First-principles data

hexagonal ScZrNi4Al2(10-10) (P-6m2, no. 187), top layer half a plane of Al, then ScNi2 by r2SCAN => electron work function 3.88 eV
L21 Rh2MnGe(100), top layer 2 Rh, then MnGe by r2SCAN => electron work function 4.49 eV
YPd3S4 (Pm-3n), (110) surface, ending in half a plane of Pd over PdS2 by r2SCAN => electron work function 5.18 eV
orthorhombic Sc2PtCuGa4(100) (Amm2, no. 38), top layer Ga, then ScPt by r2SCAN => electron work function 4.22 eV